compound, symmetry, system, functional, remark, result
Fe3GaAl, R-3m, -, r²SCAN, -, mean net atomic charge of Fe from Bader analysis -0.50 e; mean net atomic charge of Ga from Bader analysis 0.06 e; mean net atomic charge of Al from Bader analysis 1.45 e
VB, Pnma, on the lattice of MnB, GGA-PBEsol, -, electronic density of states near the Fermi level (within about 0.2 eV) 0.226 states/eV per atom
Hg7Se2Te5, P1, "V substituting for Hg (site 5 of 7), 1 in 14", DFT-LDA, "doubtful: the moment doesn't fit the electron count, so bands are partly filled on this k-mesh", net spin magnetization integrated over the cell 2.865 Bohr magnetons; maximum local spin moment 2.825 Bohr magnetons
BaMgC2N4, R-3m, -, GGA-PBEsol, doubtful, harmonic mean of the directional hole effective masses 1.024 mₑ